Sc2TiN3 in P-3m1 by r2SCAN → volume of the unit cell (Z = 1) 63.78 Å³
Nd2TeS2 in P-3m1 by HSE06+D3 → unit cell volume (5 atoms) 138.1 Å³, volume per atom 27.61 Å³
CrRu3Co2 in Amm2 by PBEsol → volume of the unit cell (Z = 2) 143.0 Å³
ordered Cs1.5Na0.5ZnH4 in P-3m1 by r2SCAN → volume of the conventional unit cell 267.7 Å³, number of atoms in the cell 14, volume per atom 19.12 Å³
YbFe2O4 in R-3m by LDA → conventional cell volume (hexagonal axes) 239.2 Å³, number of atoms in the cell 21
AlAsSiSe in P3m1 by PET-MAD-S 1.6+D3(BJ) (machine-learned potential) → cell volume V 94.25 Å³, number of formula units Z 1, volume per atom 23.56 Å³
Cs3YF6 in P21/c by r2SCAN → unit cell volume 476.4 Å³, number of formula units Z 2
CuC2N3 in Cmcm by r2SCAN+D3(BJ) → unit cell volume 304.2 Å³, number of atoms in the cell 24
MgCrRh6 in P4/mmm by r2SCAN → cell volume (8 atoms) 110.9 Å³
Li5Nd2Zn3Sb6 in R3m by r2SCAN → volume of the conventional unit cell (hexagonal axes, 48 atoms) 1167 Å³
CsNaPH in P3m1 by PBEsol → unit-cell volume 104.8 Å³, number of atoms in the cell 4
CdHg3Cl8 in P-42m by PBE+D3(BJ) → unit cell volume 334.5 Å³, number of formula units Z 1
ordered Ga0.6Al0.4As0.8P0.2 in Cm by GFN1-xTB (tight binding) → unit cell volume 455.1 Å³, number of atoms in the cell 20, volume per atom 22.75 Å³
braunite (Mn7SiO12) by PBE+D3 (remark: D3 may have made this false) → unit cell volume (Z = 8) 1678 Å³
Co2VAl in Fm-3m by r2SCAN+rVV10 → unit cell volume 185.8 Å³, number of formula units Z 4
Ag7Pb3 in C2/m by PBEsol → volume of the conventional unit cell 399.7 Å³, number of atoms in the cell 20